First-principles data

r2SCAN+rVV10 run on BiCdO2Cl (P21/m) finished: specific heat at constant volume at 298 K = 0.279 J/(g K)
r2SCAN run on Tm2SiO5 (P21/c) finished: specific heat at constant volume at 298 K = 0.321 J/(g K)
r2SCAN run on Ta2Ir2InSb (I-42d) finished: specific heat at constant volume at 298 K = 0.145 J/(g K)
r2SCAN+U run on MnIn2F8 (C2/m, #12) finished: specific heat at constant volume at 298 K = 0.539 J/(g K)